hexagonal TiMo2CN2 [P-6m2, No. 187]; SevenNet-0 (machine-learned potential); unit cell volume: 62.09 Å³; number of atoms in the cell: 6
CuNiPt2 [P-1]; r²SCAN (remark: doubtful); conventional cell volume (Z = 2): 106.6 Å³
GaAl4P2As3 [I-4m2]; r²SCAN; unit-cell volume: 437.3 Å³; number of formula units Z: 2; volume per atom: 21.87 Å³
hexagonal MgIrP [P-6m2, No. 187]; LDA; unit cell volume (Z = 1): 48.18 Å³
Cs2PtBr3Cl [Amm2]; r2SCAN+rVV10; unit cell volume: 545.4 Å³; number of atoms in the cell: 14
tetragonal CaAgO2 [P4/mmm, No. 123]; SevenNet-l3i5 (machine-learned potential); cell volume V (Z = 1): 53.87 Å³; volume per atom: 13.47 Å³
Li4NbO4 [I4/m]; PBEsol; volume of the unit cell: 190.0 Å³; number of formula units Z: 2
trigonal Ni2In3 [P-3m1, No. 164]; PBEsol; volume of the conventional unit cell: 86.62 Å³; number of formula units Z: 1; volume per atom: 17.32 Å³
rhombohedral aluminum molybdate [R-3, No. 148]; r²SCAN; cell volume V (hexagonal axes, 102 atoms): 1612 Å³; volume per atom: 15.80 Å³
cubic Cd3BeTe4 [P-43m, No. 215]; r2SCAN+rVV10; cell volume: 249.3 Å³; number of formula units Z: 1
triclinic Nb3VAu2 [P1, No. 1]; HSE06; unit-cell volume: 100.4 Å³; number of atoms in the cell: 6
tetragonal HfSc2Zn3 [P4/mmm, No. 123]; PET-OMat-S (machine-learned potential); volume of the unit cell: 111.2 Å³; number of atoms in the cell: 6
Y5Pd2Te2 [Cmcm]; r²SCAN; unit cell volume (Z = 4): 944.3 Å³
orthorhombic Rh7Ge [Pmm2, No. 25]; r²SCAN; unit cell volume: 110.7 Å³; number of atoms in the cell: 8
orthorhombic LaZn2GeC [Cmcm, No. 63]; AM05; cell volume V (20 atoms): 341.7 Å³; volume per atom: 17.09 Å³
monoclinic AlIn2GaAs3P [Cm, No. 8]; LDA; volume of the unit cell: 386.1 Å³; number of formula units Z: 2; volume per atom: 24.13 Å³